Au4Hf [I4/m, #87] / r²SCAN / crystal density: 18.01 g/cm³ / atomization energy per atom: 4.43 eV atom⁻¹ / DOS at the Fermi level: 0.231 per eV per atom
Y3BaK3Te7 [P3m1, #156] / r²SCAN / crystal density: 4.51 g/cm³ / energy above the lowest-energy combination of other phases: 60 meV/atom / atomization energy per atom: 4.02 eV atom⁻¹
Mo3Zr3P2N [P-62m, #189] / r²SCAN / crystal density: 7.86 g/cm³ / energy above the lowest-energy combination of other phases: 391 meV/atom / atomization energy per atom: 5.82 eV atom⁻¹ / DOS at the Fermi level: 0.38 per eV per atom
Sn8CrPb7Te16 [P1, #1] / HSEsol / crystal density: 7.34 g/cm³ / energy above the lowest-energy combination of other phases: 27 meV/atom